Calculations on 1T-VS2 [P-3m1] (scheme: MBD-FI, parts: layers) with HSE06+TS (on r²SCAN+rVV10's structures) yield a HSE06+TS exfoliation energy of 35.9 meV Å⁻².